| formula | symmetry | method | remark | magnetic moment [μB per formula unit] |
|---|---|---|---|---|
| Sr4SnO6 | R-3c, No. 167 | r2SCAN | - | 0.00 |
| FeV(PO4)2 | P21/m, No. 11 | r²SCAN+U | - | 0.00 |
| LaCo2AlO5 | P1 | r²SCAN+U | - | 0.86 |
| Mn2AuZn | P4/mmm | LDA (VWN) | not the ground state | 7.39 |
| Co4Hf4Si7 | I4/mmm, No. 139 | PBE | - | 0.00 |
| fct FePt | - | PBEsol | - | 3.19 |
| Sb2SiS5 | P2/c, No. 13 | r²SCAN+rVV10 | - | 0.00 |
| ScB2C2 | P4/mbm, No. 127 | r2SCAN | - | 0.00 |